At the DFT-r2SCAN level, Ta2LiNSe2 (R-3m, rhombohedral) shows a volume of the conventional unit cell (hexagonal axes, 18 atoms) of 266.8 Å³. At the DFT-r2SCAN level, Pt3Pd3La4Ca2 (I4/mmm, tetragonal) shows a volume of the conventional unit cell of 564.9 Å³ and a number of atoms in the cell of 24. According to DFT-r2SCAN, BaGa3SbO5 (P41) has a volume of the conventional unit cell (40 atoms) of 935.6 Å³ and a volume per atom of 23.39 Å³. According to PET-OMAD-S (machine-learned potential), InAgCdCa (F-43m, cubic) has a unit cell volume (Z = 4) of 347.6 Å³ and a volume per atom of 21.73 Å³.